Calculated properties

Formula, Symmetry, Case, Method, Remark, Result
ordered Ba₀.₇₅Ca₀.₂₅PAs, Cm, -, DFT (PBEsol), -, mean atomic volume 25.0 Å³ per atom
Al3 La12 Y1, P4/mmm, -, DFT (r2SCAN), -, zz component of the Y electric-field-gradient tensor in its principal axis system -4.35 ×10²¹ V/m²; EFG asymmetry parameter η at the Y site 0.00
β-NaFeO2-type cadmium germanium nitride, -, "Al at the Ge position (Al_Ge), in equilibrium with the phases into which the crystal would decompose", r2SCAN with HSE06 band edges, further charges may be stable, formation energy in the +1 charge state with the Fermi level at the valence band maximum 3.02 eV; formation energy in the 0 charge state with the Fermi level at the valence band maximum 2.33 eV; formation energy in the -1 charge state with the Fermi level at the valence band maximum 2.91 eV
Cu1 Ga1 O3 S1 Sr2, P4/nmm, -, r2SCAN with spin–orbit coupling, "The undoped crystal's own electrons and holes change the coefficient by 10 μV/K or more up to 10¹⁸ per cm³ at 900 K, and the second set's often at heavier doping and lower temperature too. Those values hang on the gap, and on giving electrons and holes the same relaxation time. r2SCAN usually makes a gap too narrow. HSE06 gives these bands a gap of 2.05 eV", intrinsic thermopower at 600 K with a scattering rate proportional to the density of states -979 μV/K; intrinsic thermopower at 900 K with a scattering rate proportional to the density of states -661 μV/K
Ca1 Cu1 N1, P4₂/mmc, "Ho at the Ca position (Ho_Ca), in the growth that favours it most", r2SCAN with HSE06 band edges, further charges may be stable, formation energy in the +1 charge state with the Fermi level at the valence band maximum -0.19 eV; formation energy in the 0 charge state with the Fermi level at the valence band maximum 1.18 eV
Co3 Mn4, I4/mmm, "double counting: fixed, bands: pbesol, kelvin: 600", "PBEsol+DMFT at 600 K with a fixed double counting, paramagnetic", -, paramagnetic DMFT band gap 0.0 eV; maximum single-axis long-lived local moment of the paramagnetic phase from DMFT 3.30 μ_B; highest DMFT-calculated instantaneous local moment along the quantization axis 3.51 μ_B
Ba1 Cd1 O2, Pnma, at 300 K, DFT (r2SCAN), -, κL 3.6 W/(m K); monoisotopic lattice thermal conductivity 3.7 W/(m K); lattice thermal conductivity including grain-boundary scattering (100 nm grains) 2.7 W/(m K); lattice contribution to the thermal diffusivity 1.7 mm²/s; CV/V 2.20 MJ/(m³ K); heat-capacity-weighted anharmonic linewidth (% of frequency) 3.8
high-temperature trivanadium pentoxide, -, "(10-1) slab, terminated by a half layer of O, with O and V beneath", DFT (r2SCAN), -, "surface relaxation Δz of the outer O atoms (relative to the slab center, outward positive) -0.14 Å"
Au1 Bi8 Pd3, R-3, -, r2SCAN+rVV10, -, N_4d(EF) of Pd in states/(eV·Pd atom) 0.18; N_5d(EF) of Au in states/(eV·Au atom) 0.094; N_6s(EF) of Bi in states/(eV·Bi atom) 0.039; N_6p(EF) of Bi in states/(eV·Bi atom) 0.44
Co4 Mn3 Sn2, P-3m1, -, PBEsol+DMFT, -, largest persistent d-electron local moment in the paramagnet 3.478 μ_B; maximum equal-time d-shell moment 3.641 μ_B
Nb (110) on top of RbIO₃ (11-20), -, -, r2SCAN+rVV10, this method failed a lab check: work of separation, work per unit area to separate the interface into two free surfaces 5.13 J/m^2
CaB₂O₄ (101) covered by Nb (110), -, -, r2SCAN+rVV10 with HSE06 band edges, this method failed a lab check: a barrier's change between two metals on one substrate, n-type Schottky barrier height 1.90 eV; p-type Schottky barrier height 5.32 eV
MnPdNi, C2/m, -, DFT (r2SCAN), -, mean atomic volume 13.4 Å³ per atom
Cu2 F2 H3 K1 O8 P2, C2/m, -, DFT (r2SCAN), -, C11 127 GPa; C12 35.2 GPa; C13 28.7 GPa; C22 77.6 GPa; C23 29.3 GPa; C33 59.9 GPa
Ag1 K5 Sb2, R-3m, -, r2SCAN+rVV10 shifted to the HSE06 gap, -, "theoretical absorption onset relative to the band gap 0.46 eV; direct optical absorption onset E_onset at 10 μm⁻¹ 2.17 eV; direct contribution to the absorption coefficient at 589 nm 4.8 per μm; ideal solar cell efficiency η (thickness L = 0.5 μm, direct absorption) 19.4 %"
Rh3 Ru1 Sc4, Pmmm, -, DFT (r2SCAN), -, bulk resistivity times mean free path along the axis where the product is largest 17.5 ×10⁻¹⁶ Ω m²
AgCuCdSiSe4, I-4, -, hybrid DFT (HSE06), -, ε_inf 6.93; index of refraction 2.63; birefringence Δn 0.009; reflectivity below the band gap 0.202; electronic part of the polarisability (αel) 30.4 Å³ per formula unit
Co1 Gd1 O6 Te1, P-31c, 155Gd Mössbauer resonance, DFT (r2SCAN), -, Gd Mössbauer isomer shift with respect to a source in SmPd₃ 0.54 mm/s; electric quadrupole interaction parameter eQV_zz for gadolinium -5.85 mm/s; zz component of the Gd electric-field-gradient tensor in its principal axis system -13.3 ×10²¹ V/m²; EFG asymmetry parameter η at the Gd site 0.00
Ca2 Ge1 In3 Ir2, Cm, -, DFT (r2SCAN), -, Ir–Ge nearest-neighbor distance 2.54 Å; Ir–In nearest-neighbor distance 2.70 Å; Ca–Ir nearest-neighbor distance 2.90 Å
Hg4GeS6, Cc, -, r2SCAN+rVV10, -, mean atomic volume 23.6 Å³ per atom
H1 N3 Zr4, Pm-3m, -, DFT (r2SCAN), -, theoretical VBM–CBM gap 0.00 eV
Co1 Si3 Y3, C2/m, -, DFT (r2SCAN), -, enthalpy of formation -0.81 eV atom⁻¹
ordered Cd₀.₂Mg₀.₆Zn₀.₂S₀.₄Te₀.₆, Cm, -0.8% biaxial strain in the (001) plane, DFT (PBEsol), -, lowest q = 0 optical phonon frequency ν_opt (minus sign if imaginary) 38.22 cm^-1
P1 Pd5 Tl1, P4/mmm, -, PBEsol with spin–orbit coupling, -, "resistivity temperature coefficient α at room temperature 0.36 % per K; electrical resistivity at 77 K 2.3 μΩ·cm; ρ_wire (8 nm, 300 K, best of three axes) 31 μΩ·cm; current-weighted MFP at room temperature 27 nm; Drude relaxation time at room temperature 36 fs; electronic contribution to the thermal conductivity at room temperature (Wiedemann–Franz law) 56 W/(m K)"